Within PBEsol, ScPt2Si in No. 63 is found to have an E_f of -1.19 eV/atom. Within optB88-vdW, Mg2SnSiN4 in No. 121 (at a pressure of 1.5 GPa) is found to have an orientationally averaged effective hole mass (harmonic average) of 1.401 mₑ. MnCuZn6 in No. 123 (+2% (001) biaxial strain) was studied in r2SCAN (remark: doubtful), where its electron spin polarization in an energy window around EF equals -28.79 % and its strain energy equals 3.138 meV/atom. Within r2SCAN+U, Sr3Mn2TiO9 in No. 164 is found to have an E_hull of 11 meV/atom and a density ρ of 5.55 g/cm3.